[r2SCAN with HSE06 band edges] matlockite-type NdOCl, Fe incorporated on the Nd sublattice: number of unpaired electrons outside 4f shells in charge state +1 = 4, number of unpaired electrons outside 4f shells in charge state -1 = 4, number of unpaired electrons outside 4f shells in charge state -2 = 3
[r2SCAN+rVV10 with HSE06 band edges] HfS2 in R-3m, Gd on Hf's site: number of unpaired electrons outside 4f shells in charge state +2 = 1, number of unpaired electrons outside 4f shells in charge state +1 = 0.00, number of unpaired electrons outside 4f shells in charge state -1 = 0.00